When YCu6O8Br (Fm-3m, #225) is calculated with r²SCAN, the nearest neighbours (Cu–O) is 1.91 Å, the nearest neighbours (Y–O) is 2.30 Å and the nearest neighbours (Cu–Br) is 3.25 Å.
We ran r²SCAN on the (010) face of InAlTe3 (indium aluminum telluride) (Cc, #9) and found that its surface ionization energy is 5.22 eV.